Computed values

Task: estimate the ensemble Monte Carlo (on r2SCAN's valleys corrected by HSE06) result for Mg<sub>2</sub>HgCdSe<sub>4</sub> [I-42m].
Answer: transient electron drift velocity averaged over the initial 50 nm at 100 kV/cm 2.70 10⁷ cm/s and electron v<sub>d</sub> (100 kV/cm) 1.14 10⁷ cm/s

Q: What does hybrid DFT (HSE06) give for ordered Zr<sub>0.25</sub>Ti<sub>0.75</sub>Zn [P4mm]?
A: The average DOS within approximately ±0.2 eV of the Fermi level is 0.682 states/eV per atom.